First-principles data

r2SCAN meta-GGA run on SrInAsO in P3m1 finished: unit cell volume = 92.88 Å³, number of atoms in the cell = 4
DFT (PBEsol) run on orthorhombic CoFe in Cmmm finished: volume of the unit cell (4 atoms) = 43.74 Å³, volume per atom = 10.94 Å³
GFN1-xTB (tight binding) run on tetragonal ordered In0.2Ga0.8P in I-4m2 finished: conventional cell volume = 459.5 Å³, number of atoms in the cell = 20, volume per atom = 22.98 Å³
r2SCAN meta-GGA run on orthorhombic silicon carbide in Pmma finished: cell volume (8 atoms) = 85.15 Å³
LAK run on L12 ScAl3 in Pm-3m finished: unit-cell volume (4 atoms) = 68.76 Å³
PET-OMat-S (machine-learned potential) run on trigonal LiTlMoF6 in P312 finished: cell volume V = 158.8 Å³, number of formula units Z = 1
SevenNet-0 (machine-learned potential) run on Zr2HfSe6 in P-3m1 finished: unit cell volume = 213.1 Å³, number of formula units Z = 1
r2SCAN+rVV10 run on hexagonal Zr6FeSe2 in P-62m finished: conventional cell volume (9 atoms) = 172.4 Å³, volume per atom = 19.16 Å³
r2SCAN meta-GGA run on KPaNb2O8 in P-3m1 finished: unit cell volume = 231.6 Å³, number of formula units Z = 1
MACE-MPA-0 (machine-learned potential) run on cubic YTiIrZn in F-43m finished: volume of the unit cell (Z = 4) = 292.8 Å³
r2SCAN meta-GGA run on rhombohedral Y3O in R-3c finished: cell volume (hexagonal axes) = 559.9 Å³, number of formula units Z = 6
r2SCAN+rVV10 run on tetragonal Ce5Sb4As in I4/mmm finished: unit cell volume = 649.0 Å³, number of formula units Z = 2
SOGGA run on orthorhombic FeSeS in Pmn21 finished: unit-cell volume = 85.42 Å³, number of atoms in the cell = 6
r2SCAN+rVV10 run on rhombohedral barium titanate finished: unit cell volume (hexagonal axes) = 192.6 Å³, number of atoms in the cell = 15, volume per atom = 12.84 Å³
PET-MAD-S 1.6 (machine-learned potential) run on trigonal ordered AlAs0.5P0.5 in P3m1 finished: unit cell volume (4 atoms) = 86.94 Å³
r2SCAN+U+rVV10 run on orthorhombic Rb4Mg2FeCl11 in Amm2 finished: unit cell volume = 983.5 Å³, number of formula units Z = 2, volume per atom = 27.32 Å³